compound & space group & system & method & remark & result & observed \\
\hline
TeSeO$_4$ & Cc & - & DFT-r2SCAN & signs depend on the cell's orientation & SHG tensor component d$_{11}$ 9.67 pm/V; SHG tensor component d$_{33}$ -6.64 pm/V; SHG tensor component d$_{13}$ -3.76 pm/V; SHG tensor component d$_{32}$ 2.67 pm/V; SHG tensor component d$_{12}$ -1.87 pm/V; SHG tensor component d$_{31}$ -0.35 pm/V & - \\
MgZn5CdO7 & Cm & - & DFT-r2SCAN & - & harmonic mean of the directional hole effective masses 0.637 m_e; highest Gamma-point phonon wavenumber of the calculated cell 597.0 cm⁻¹; alloy formation enthalpy from the Imm2 parent compounds MgZn$_6$O$_7$ and MgCd$_6$O$_7$ 7.489 meV atom⁻¹ & - \\
CsAgAsSe$_3$ & C2/m & - & r2SCAN+rVV10 & - & heat of formation -0.50 eV atom⁻¹ & - \\
Nb$_4$MoSn$_2$Si (niobium molybdenum tin silicide) & I4/mcm & - & DFT-r2SCAN & - & EFG V$_{zz}$ (Nb) 2.10 ×10²¹ V/m²; EFG asymmetry parameter η at the Nb site 0.89; Nb quadrupolar coupling magnitude 16.2 MHz; highest zero-field quadrupole resonance frequency of the Nb nuclei 2.52 MHz; EFG V$_{zz}$ (Mo) -5.76 ×10²¹ V/m²; EFG asymmetry parameter η at the Mo site 0.00 & - \\
C2H8FN4O4P & Cc & - & r2SCAN + spin-orbit coupling & - & hole-band spin splitting 0.00 meV; spin splitting of the conduction band 0.00 meV & - \\
Nb$_3$Mn$_4$B$_7$ (niobium manganese boride) & Cmcm & - & DFT-r2SCAN & - & plasma energy ħω_p 2.47 eV; root-mean-square Fermi velocity 2.50 ×10⁵ m/s; λ × ρ$_0$ 21.7 ×10⁻¹⁶ Ω m²; minimum plasma frequency 1.99 eV; largest intraband plasma frequency 2.74 eV; best-axis ρλ 17.7 ×10⁻¹⁶ Ω m² & - \\
Li$_3$P$_7$ (lithium phosphide) & P2$_1$2$_1$2$_1$ & Si substituting for P (SiP), lattice site 4a (0.03 0.94 0.57), growth environment most favourable for its incorporation & r2SCAN with HSE06 band edges & further charges may be stable & formation energy with the Fermi level at midgap 1.11 eV & - \\
BaZnMnSe3 & Cmcm & - & r2SCAN+rVV10 & - & first moment of the normalized barium partial phonon density of states 81 cm⁻¹; first moment of the normalized zinc partial phonon density of states 148 cm⁻¹; first moment of the normalized manganese partial phonon density of states 116 cm⁻¹; first moment of the normalized selenium partial phonon density of states 130 cm⁻¹ & - \\
SbAsS3 & Pnma & (101) surface, ending in S over S, from the bulk band edges & DFT-HSE06 & - & surface ionization potential 6.21 eV & - \\
SrCaFe(PO$_4$)$_2$ & P$\bar{1}$ & - & DFT-HSE06 & - & optical permittivity ε$_{opt}$ 2.81; real part of the refractive index 1.67; optical anisotropy Δn 0.028; reflectance in the transparent region below the gap 0.064; electronic contribution to the polarizability 14.8 Å³ per formula unit & - \\
MgTa$_6$C$_3$S$_6$ & C2/m & - & DFT-r2SCAN & - & stiffness matrix element C$_{11}$ 278 GPa; stiffness matrix element C$_{12}$ 73.9 GPa; stiffness matrix element C$_{13}$ 47.1 GPa; stiffness matrix element C$_{22}$ 277 GPa; stiffness matrix element C$_{23}$ 47.6 GPa; stiffness matrix element C$_{33}$ 136 GPa & - \\
interface between vanadium(110) and tantalum pentoxide (111) (B-type pentoxide type) & - & - & r2SCAN+rVV10 & this method failed a lab check: a work of adhesion's change between two substrates & work of separation (WoS) 2.80 J m-2; W$_{adh}$ (upper limit 2 × metal surface energy) 2.80 J m-2; contact angle θ 92 deg & - \\
γ-CsPbI$_3$ & Pnma & - & DFT-PBEsol & - & lowest optical phonon frequency at Γ (imaginary shown as negative) 16.72 cm⁻¹ & - \\
C12H14O4Zn & Cc & - & r2SCAN+rVV10 & - & m$_h$* (DOS) 10 m_e; effective DOS N$_v$ (T = 300 K) 8.5e+20 per cm³; ΔE(VB1–VB2) 0.00 eV & - \\
Cu$_2$InAlSe$_4$ (copper indium aluminum selenide) & I$\bar{4}$ & - & DFT-PBEsol & - & stiffness matrix element C33 88.25 GPa; stiffness matrix element C44 35.16 GPa; ν$_{VRH}$ 0.333; polycrystalline P-wave velocity 4.351 km s⁻¹; transverse elastic wave velocity in the polycrystal 2.179 km s⁻¹; Debye characteristic temperature from elastic data 257.0 K & - \\
C$_8$H$_4$CuN$_2$O$_4$ & Pnma & - & r2SCAN+rVV10 & - & EFG V$_{zz}$ (Cu) -8.75 ×10²¹ V/m²; EFG asymmetry parameter η at the Cu site 0.30; Cu quadrupolar coupling magnitude 46.6 MHz; highest zero-field quadrupole resonance frequency of the Cu nuclei 23.6 MHz; EFG V$_{zz}$ (N) -6.71 ×10²¹ V/m²; EFG asymmetry parameter η at the N site 0.40 & - \\
chalcopyrite CuGaTe$_2$ & I$\bar{4}$2d & Ga on the Te site (GaTe) & r2SCAN+rVV10 with HSE06 band edges & - & transition level ε(-1/-2) measured from the VBM 1.20 eV; transition level ε(-1/-2) measured down from the CBM 0.20 eV & - \\
barium tetragermanate-type BaSi$_4$O$_9$ & P321 & mobile holes (h⁺) & r2SCAN + spin-orbit coupling & - & largest ratio of power factor to scattering time at 300 K 11 ×10¹⁰ W/(m K² s); largest ratio of power factor to scattering time at 600 K 17 ×10¹⁰ W/(m K² s); largest ratio of power factor to scattering time at 900 K 19 ×10¹⁰ W/(m K² s) & - \\
C$_{16}$H$_{15}$N$_3$O$_2$S & P$\bar{1}$ & - & r2SCAN+rVV10 & - & ⟨V$_{Bader}$⟩(C) 10.1 Å3; ⟨V$_{Bader}$⟩(H) 6.3 Å3; ⟨V$_{Bader}$⟩(O) 18.4 Å3; ⟨V$_{Bader}$⟩(N) 13.7 Å3; ⟨V$_{Bader}$⟩(S) 5.4 Å3 & - \\
RbScO$_2$ (rubidium scandium oxide) & R$\bar{3}$m & mobile holes (h⁺) & HSE06 + spin-orbit coupling & - & largest ratio of power factor to scattering time at 300 K 43 ×10¹⁰ W/(m K² s); largest ratio of power factor to scattering time at 600 K 65 ×10¹⁰ W/(m K² s); largest ratio of power factor to scattering time at 900 K 76 ×10¹⁰ W/(m K² s) & - \\
tungsten trioxide (001) [P4/nmm] covered by TiGa$_3$(112) [I4/mmm], coincidence cell 2 & - & - & r2SCAN+rVV10 & this method failed a lab check: work of separation & work of interfacial separation 1.53 J m-2 & - \\
BaSr$_4$Te$_5$ (barium strontium telluride) & I4/mmm & mobile holes (h⁺) & r2SCAN + spin-orbit coupling & - & Seebeck coefficient (1e+18 cm⁻³ doping, 300 K) 469 μV K⁻¹; Seebeck coefficient (1e+19 cm⁻³ doping, 300 K) 275 μV K⁻¹; Seebeck coefficient (1e+20 cm⁻³ doping, 300 K) 108 μV K⁻¹; Seebeck coefficient (1e+21 cm⁻³ doping, 300 K) 26 μV K⁻¹ & - \\
Sc$_8$C$_3$As$_2$ & C2/m & - & DFT-r2SCAN & - & heat of formation -0.81 eV atom⁻¹ & - \\
MgLa2SnO6 & R-3 & - & DFT-PBEsol & - & static dielectric constant ε$_0$ 78.8 & LaMg0.5Sn0.5O3 (alloy, P21/c): static permittivity = 20 (ceramic, microwave frequency) \\